* IrAl$_{2}$BiO$_{8}$ in Cmmm: TM magnetization M 0.13 Bohr magnetons per atom
* MnFe2O4 in Imma: r2SCAN+U magnetization M 0.71 Bohr magnetons per atom; vs experiment: MnFe2O4 (spinel, Fd-3m): saturation moment per atom 0.714 μB
* Ag$_{6}$GeO$_{4}$(SeO$_{4}$) in I4$_{1}$/amd: r2SCAN+rVV10 magnetization M 0.00 Bohr magnetons per atom
* Cu$_{3}$ZnBeO$_{5}$ in P4$_{2}$mc: HSE06 hybrid DFT magnetization M 0.10 Bohr magnetons per atom
* CrRh3 in Pm-3m, spins tetrahedral: r2SCAN meta-GGA magnetization M 0.00 Bohr magnetons per atom
* Hf$_{4}$CrN$_{4}$ in I4/m: HSE06 hybrid DFT magnetization M 0.20 Bohr magnetons per atom
* Rb$_{3}$Ca$_{2}$Cl$_{7}$ in I4/mmm: r2SCAN meta-GGA magnetization M 0.00 Bohr magnetons per atom
* Cu$_{7}$NiO$_{4}$ in R-3m: r2SCAN meta-GGA magnetization M 0.08 Bohr magnetons per atom
* Ce$_{6}$RuBr$_{10}$ in P-1: r2SCAN+U magnetization M 0.00 Bohr magnetons per atom
* HfCo2Ag in P4/mmm: BLYP magnetization M 0.21 Bohr magnetons per atom
* Fe6SiN2 in P-31m, at 15 GPa: r2SCAN meta-GGA magnetization M 1.25 Bohr magnetons per atom
* Heusler Ni$_{2}$VSn in Fm-3m: vdW-DF-cx (remark: in its own antiferromagnetic order) magnetization M 0.00 Bohr magnetons per atom
* Be$_{7}$H$_{12}$F$_{2}$ in P3$_{2}$: r2SCAN meta-GGA magnetization M 0.00 Bohr magnetons per atom
* CaHf$_{4}$N$_{5}$ in I4/m: r2SCAN meta-GGA magnetization M 0.00 Bohr magnetons per atom
* NaZn2InTe4 in I-42m: r2SCAN meta-GGA magnetization M 0.00 Bohr magnetons per atom
* Ca$_{3}$MoO$_{6}$ in P2$_{1}$/c: r2SCAN meta-GGA magnetization M 0.00 Bohr magnetons per atom